Computed values

Cr2Si (space group P-3m1) by PET-OMat-S (machine-learned potential) => unit cell volume 71.79 Å³, number of formula units Z 2
Na2PdS2 (space group Cmc21) by SevenNet-l3i5 (machine-learned potential) => unit cell volume 413.1 Å³, number of atoms in the cell 20
Al2LuF9 (space group P-3m1) by r²SCAN => unit cell volume (12 atoms) 167.0 Å³
FeZn13 (space group C2/m) by PET-OMat-S (machine-learned potential) => unit cell volume (Z = 2) 411.7 Å³
Ge7Si3 (space group R3m) by GGA-PBEsol => unit cell volume (hexagonal axes) 656.1 Å³, number of formula units Z 3
Al4Cu3La2Mg (space group P-4m2) by LDA => unit cell volume (Z = 1) 189.0 Å³
Zn3CaF8 (space group Pm-3m) by revPBE => unit cell volume 142.2 Å³, number of formula units Z 1
TaAs2 (space group P6422) by OFR2 => unit cell volume (9 atoms) 149.1 Å³
Y4Ag4SeS3Te4 (space group Cm) by r²SCAN => unit cell volume (32 atoms) 836.9 Å³
TlIn3O8H8F4 (space group P-1) by HSE06+D3 => unit cell volume 254.6 Å³, number of atoms in the cell 24
SnZn2GeP4 (space group I-4) by LDA => unit cell volume (16 atoms) 326.3 Å³
CoBa4 (space group Pm-3m) by LDA => unit cell volume (Z = 1) 188.9 Å³